Simulation summary

r²SCAN+U run on ZnMn4O5 in I-4m2 finished: mean atomic volume = 12.9 Å³/atom
r²SCAN+D4 run on PI4Br in R3m finished: formation energy = -0.14 eV atom⁻¹
DFT (PBE) run on W3MoO12 in P4, neutral interstitial H atom, 32-atom simulation cell finished: computed largest energy gap near the Fermi level = 0.704 eV, computed HOMO-LUMO energy gap ΔEHL = 0.194 eV
PET-OMat-S (machine-learned potential) run on GaBAs2 in R3m, +0.8% isotropic strain within the (0001) plane finished: strain energy Es = 1.261 meV per atom, mean in-plane normal stress in the tension-positive convention = 1.322 GPa